Computed values

Q: What does r²SCAN give for Y₃Ag₂Zn₂ (space group C2/m, No. 12)?
A: The unit-cell volume (14 atoms) is 311.8 Å³.

Q: What does PET-MAD-S 1.6 (machine-learned potential) give for CdHg₃Se₄ (space group P4̄3m, No. 215)?
A: The unit-cell volume is 236.5 Å³ and the number of formula units Z is 1.

Task: estimate the PET-MAD-S 1.6 (machine-learned potential) result for Si₃C (space group P4̄m2, No. 115).
Answer: unit-cell volume (Z = 1) 57.92 Å³ and volume per atom 14.48 Å³

Task: estimate the r²SCAN+U result for V₃MoO₆ (space group Pna2₁, No. 33).
Answer: unit-cell volume 448.0 Å³, number of atoms in the cell 40 and volume per atom 11.20 Å³

Task: estimate the r²SCAN result for pyrochlore Lu₂Ge₂O₇.
Answer: unit-cell volume 945.1 Å³ and number of atoms in the cell 88

Q: What does GGA-PBEsol give for InAl₄P₅ (space group R3m, No. 160)?
A: The unit-cell volume (hexagonal axes) is 641.6 Å³, the number of formula units Z is 3 and the volume per atom is 21.39 Å³.

Q: What does r²SCAN give for HfCrSi (space group Pnma, No. 62)?
A: The unit-cell volume is 189.8 Å³ and the number of atoms in the cell is 12.

Q: What does GGA-PBEsol give for ordered In₀.₂₅Al₀.₁₂₅Ga₀.₆₂₅P₀.₇₅Sb₀.₂₅ (space group Pm, No. 6)?
A: The unit-cell volume is 376.4 Å³ and the number of atoms in the cell is 16.

Task: estimate the r²SCAN+rVV10 result for ReF₃ (space group Pm3̄m, No. 221).
Answer: unit-cell volume (Z = 1) 65.52 Å³ and volume per atom 16.38 Å³

Task: estimate the r²SCAN+rVV10 result for Ga₂SnO₄Cl₂ (space group C2/m, No. 12).
Answer: unit-cell volume (Z = 2) 283.3 Å³

Q: What does GGA-PBEsol give for double perovskite Sr₂AlNbO₆?
A: The unit-cell volume is 468.8 Å³ and the number of atoms in the cell is 40.

Q: What does r²SCAN give for Ca₂NiPt₃As₄ (space group P4̄m2, No. 115)?
A: The unit-cell volume (10 atoms) is 186.3 Å³.